DFT results

| Crystal | Symmetry | Functional | Remark | Enthalpy of formation [eV/atom] |
|---|---|---|---|---|
| diruthenium trisilicide (Ru2Si3) | Pbcn | r2SCAN | - | -0.62 |
| Ba6Sr2Pd | Fm-3m | optB88-vdW | doubtful: it includes the strain energy of another functional's geometry | -0.17 |
| BaCo6As4 (barium cobalt arsenide) | I4/mmm | r2SCAN | - | -0.26 |
| ordered In0.25Ga0.75Sb0.5As0.5 | R3m | PET-OMat-S (machine-learned potential) | - | -0.20 |